- SrPd2P3 in P21/c: DFT (r2SCAN) energy above the convex hull 22 meV atom⁻¹, E_coh 4.16 eV per atom, mass per unit volume 5.02 g/cc
- Rb2TiBr6 in Fm-3m: r2SCAN+rVV10 energy above the convex hull 0.0 meV atom⁻¹, E_coh 3.43 eV per atom, mass per unit volume 4.13 g/cc
- TiY2Rb2Se6 in C2/m: r2SCAN+rVV10 energy above the convex hull 49 meV atom⁻¹, E_coh 4.65 eV per atom, mass per unit volume 4.34 g/cc
- CoNa2Cl2F2 in C2/m: r2SCAN+U energy above the convex hull 21 meV atom⁻¹, mass per unit volume 2.95 g/cc
- NbNaKF6 in C2/c: DFT (r2SCAN) energy above the convex hull 42 meV atom⁻¹, E_coh 4.72 eV per atom, mass per unit volume 2.88 g/cc
- PbGe2I6 in R-3m: r2SCAN+rVV10 energy above the convex hull 12 meV atom⁻¹, E_coh 2.65 eV per atom, mass per unit volume 5.47 g/cc, formation enthalpy with spin-orbit coupling -0.402 eV per atom
- PuBr3-type NpBr3: r2SCAN+rVV10 energy above the convex hull 8 meV atom⁻¹, E_coh 4.28 eV per atom, mass per unit volume 6.64 g/cc, formation enthalpy with spin-orbit coupling -1.881 eV per atom [experiment: density = 6.62 g/cm³ (β, PuBr3 type); NpBr3 (phase not stated): formation enthalpy = -174 kcal/mol (298 K)]
- ULiRbS3 in Cmcm: r2SCAN+rVV10 energy above the convex hull 0.0 meV atom⁻¹, E_coh 4.67 eV per atom, mass per unit volume 4.67 g/cc, formation enthalpy with spin-orbit coupling -1.726 eV per atom
- Bi3AsO7 in C2221: DFT (r2SCAN) energy above the convex hull 121 meV atom⁻¹, E_coh 3.94 eV per atom, mass per unit volume 8.82 g/cc, formation enthalpy with spin-orbit coupling -1.112 eV per atom
- K2NaCrH6 in Fm-3m: DFT (r2SCAN) energy above the convex hull 0.0 meV atom⁻¹, E_coh 2.34 eV per atom, mass per unit volume 1.98 g/cc
- RbGe3NbO9 in P-6c2: DFT (r2SCAN) energy above the convex hull 10 meV atom⁻¹, E_coh 5.32 eV per atom, mass per unit volume 4.05 g/cc
- La3Ca2Sb3O14 in R-3m: DFT (r2SCAN) energy above the convex hull 0.0 meV atom⁻¹, E_coh 5.66 eV per atom, mass per unit volume 5.90 g/cc, formation enthalpy with spin-orbit coupling -2.779 eV per atom